Simulation summary

1. Cs2TeO2F4 [I4/mmm]: mBJ (remark: doubtful) hole mass (harmonic mean over directions) 5.896 m_e
2. Mg4Zn3O7 [R-3m], 8 GPa: DFT-LDA hole mass (harmonic mean over directions) 1.154 m_e
3. GeSi3C3Sn [Cm]: r2SCAN meta-GGA (remark: doubtful: the gap is so narrow that the bands may be inverted) hole mass (harmonic mean over directions) 0.309 m_e
4. KVCl6 [F-43m], -2% uniaxial strain along [111]: r2SCAN meta-GGA (remark: doubtful) hole mass (harmonic mean over directions) 1.581 m_e
5. wurtzite zinc selenide, -1.5% uniaxial strain parallel to [11-20]: DFT (PBEsol) hole mass (harmonic mean over directions) 0.265 m_e, energy relative to the unstrained cell 1.250 meV/atom, uniaxial stress, positive in tension -1.200 GPa [experimental value: unstrained ZnSe (phase not stated): hole mass = 0.6 m_e (300 K, zincblende and wurtzite not distinguished)]
6. ordered Ta1.5Nb0.5S5 [P1]: DFT (PBEsol) (remark: doubtful: the gap is so narrow that the bands may be inverted) hole mass (harmonic mean over directions) 0.234 m_e
7. SrCa2F6 [P-31m]: r2SCAN meta-GGA (remark: doubtful) hole mass (harmonic mean over directions) 3.898 m_e
8. MoW3Te8 [Imm2], +1% biaxial strain in the (010) plane: rev-vdW-DF2 (remark: doubtful) hole mass (harmonic mean over directions) 1.294 m_e
9. Ge8H26Al2N4 [P-1]: rVV10 (remark: doubtful) hole mass (harmonic mean over directions) 2.755 m_e
10. Cs3Au2Cl3IBr [I-4m2]: r2SCAN meta-GGA hole mass (harmonic mean over directions) 0.834 m_e
11. magnesium metagermanate [Pbca], (001) in-plane biaxial strain of -1.5%: DFT (PBEsol) (remark: doubtful) hole mass (harmonic mean over directions) 6.242 m_e
12. In2AlGaS2TeSe [Pm]: TASK hole mass (harmonic mean over directions) 0.654 m_e